With r²SCAN+D4, we obtain for (H3O)UO2(HSeO3)(SeO4) (P21/c, no. 14) a total magnetic moment of 0.00 μB per formula unit.

With r²SCAN-L, we obtain for MnNi6Ga (P-6m2, no. 187) (remark: another spin order may be lower) a net magnetic moment of 6.15 μB per formula unit.

With DFT-r2SCAN, we obtain for PaHfN2 (P4/mmm, no. 123) a net magnetic moment of 0.00 μB per formula unit.

With r²SCAN+rVV10, we obtain for RuAlSb (Cmce) a net magnetic moment of 0.00 μB per formula unit.

With DFT-r2SCAN, we obtain for Rb4KU3O12 (Im-3m, no. 229) a magnetic moment per formula unit of 1.0 μB.

With DFT-r2SCAN, we obtain for TiCoCu (Cmcm, no. 63) a magnetic moment of 0.00 μB/formula unit.

With r²SCAN+rVV10, we obtain for NiCoSnS4 (P4/nmm, no. 129) (remark: the magnetic order is undecided) a total spin moment of 0.00 μB/formula unit.

Calculations on Sr(N3)F (P-6m2, no. 187) with PBE0 yield a net magnetic moment of 0.00 μB/formula unit.